Simulation summary

According to r2SCAN, PtSbSn (P21/c) has a states at the Fermi level of 0.32 per eV per atom.
At the r2SCAN level, Mo2S2Sb (P21/m) shows a states at the Fermi level of 0.36 per eV per atom.
At the r2SCAN+rVV10 level, Rb3LiSc2Cl9 (P-3m1) shows a states at the Fermi level of 0.29 per eV per atom.
According to r2SCAN, Ti2Ni12P7 (P-6) has a states at the Fermi level of 0.40 per eV per atom.
According to r2SCAN, FePa2Th (Cmcm) has a states at the Fermi level of 1.18 per eV per atom.
At the r2SCAN level, Au2Ba5In (I4/mcm) shows a states at the Fermi level of 0.87 per eV per atom.
At the r2SCAN level, Au3Ta (P4/mmm) shows a states at the Fermi level of 0.52 per eV per atom.
At the r2SCAN level, Cr3V2 (I4/mmm) shows a states at the Fermi level of 0.77 per eV per atom.
At the r2SCAN level, BaIn2Ir2 (I4/mmm) shows a states at the Fermi level of 0.46 per eV per atom.
At the r2SCAN level, RhRuSe4Ti (Cm) shows a states at the Fermi level of 0.56 per eV per atom.
At the r2SCAN level, Mg3Pt4Ta (P4/mmm) shows a states at the Fermi level of 0.35 per eV per atom.
At the r2SCAN level, Rh5IrS8 (F-43m) shows a states at the Fermi level of 0.41 per eV per atom.
At the r2SCAN level, Sc4Se8Y3 (C2/m) shows a states at the Fermi level of 0.47 per eV per atom.
At the r2SCAN level, Co5Ir (Pmmn) shows a states at the Fermi level of 0.68 per eV per atom.
At the r2SCAN level, Cu5GaSi (Cmcm) shows a states at the Fermi level of 0.24 per eV per atom.
At the r2SCAN level, HNpPPt (P3m1) shows a states at the Fermi level of 0.29 per eV per atom.
According to r2SCAN, Mg3Pd2Ga3 (Cmcm) has a states at the Fermi level of 0.32 per eV per atom.
At the r2SCAN level, BaCa3Mg4 (P4/mmm) shows a states at the Fermi level of 0.86 per eV per atom.
At the r2SCAN level, B6Np (Pm-3m) shows a states at the Fermi level of 0.25 per eV per atom.
At the r2SCAN level, CGaMoV (P-6m2) shows a states at the Fermi level of 0.45 per eV per atom.
According to r2SCAN, Y3Ni2Sn2 (Immm) has a states at the Fermi level of 0.46 per eV per atom.
At the r2SCAN level, TiMnRh2 (P4/mmm) shows a states at the Fermi level of 0.21 per eV per atom.
At the r2SCAN level, Pd4SbTe (Cmc21) shows a states at the Fermi level of 0.35 per eV per atom.
At the r2SCAN+rVV10 level, La5S2Te5 (C2/m) shows a states at the Fermi level of 0.18 per eV per atom.